DFT results

r2SCAN+rVV10 predicts that C12H10N2S2Sn in P-1 has a C24 of 1.9 GPa, a C25 of 1.2 GPa, a C26 of 0.7 GPa, a C34 of 1.2 GPa, a C35 of 0.3 GPa and a C36 of 0.0 GPa.

PET-MAD-S 1.6 (machine-learned potential) gives Cd2Si2P3As in C2 a formation energy per atom of -0.26 eV atom⁻¹.

r2SCAN shifted to the HSE06 gap gives LiCuF6 in C2/c a refractive index at 589 nm for light polarized at 27° to a of 2.54, a real part of the refractive index for E ∥ b at 589 nm of 2.56 and a refractive index at 589 nm at 29° to the c axis of 2.67.

r2SCAN predicts that ordered Mo₁.₅W₀.₅N in Pmm2 (ε_[001] = +1%, uniaxial) has a first-shell N bond distance (max.) of 2.251 Å and a mean ε_trans of -0.270 %.

HSE06+SOC gives CB electrons in La₂LiHO₃ in Immm a thermopower at 900 K for a doping level of 1e+18 cm⁻³ of -634 uV/K, a thermopower at 900 K for a doping level of 1e+19 cm⁻³ of -436 uV/K, a thermopower at 900 K for a doping level of 1e+20 cm⁻³ of -241 uV/K and a thermopower at 900 K for a doping level of 1e+21 cm⁻³ of -69 uV/K.

r2SCAN+rVV10 with HSE06 band edges gives a vacancy on the S sublattice (V_S) in 1T-HfS₂ (in the growth regime where the defect forms most readily) (remark: further charges may be stable) a formation energy in the +2 charge state with the Fermi level at the valence band maximum of -0.50 eV and a formation energy in the +1 charge state with the Fermi level at the valence band maximum of 0.98 eV.

r2SCAN+rVV10 with HSE06 band edges predicts that a vacancy on the Mg sublattice (V_Mg) in ordered Mg₀.₅Cd₀.₅Te₀.₂₅Se₀.₇₅ in C2 (remark: further charges may be stable) has an E_ZPL (electron capture, initial charge -1) of 0.95 eV, a lattice relaxation energy for electron capture by the -1 charge state of 0.39 eV, a mean energy of the phonons coupled to electron capture by a center of charge -1 of 18 meV, a lower bound to the Huang-Rhys S factor for electron capture at a centre in charge state -1 of 21.3, a classical electron capture barrier for charge state -1 of 0.20 eV and a luminescence band maximum for radiative capture of an electron by the defect with charge -1 of 0.56 eV.

r2SCAN gives LiLaC₂N₄ in P2₁/m an energy above the convex hull of 0.0 meV atom⁻¹, a cohesive energy of 5.86 eV atom⁻¹ and a density ρ of 3.67 g/cm³.

r2SCAN predicts that KH₂PO₄ in P2/c has a ΔE(VB1–VB2) of 0.00 eV.

r2SCAN+U gives the (221) FeNd₃O₆ surface in Cmc2₁ (remark: may be polar) an E_surf of 1.08 J/m².

r2SCAN+rVV10 gives La₂PbBr₂ in R-3m a main component Vzz of the EFG tensor at Br of -3.83 ×10²¹ V/m², an electric field gradient asymmetry η at the bromine nucleus of 0.00, a Br quadrupolar coupling magnitude of 28.6 MHz and a max. NQR freq. (Br) of 14.3 MHz.

r2SCAN gives Rb2RuI6 in Fm-3m a total magnetic moment per atom of 0.22 μB per atom.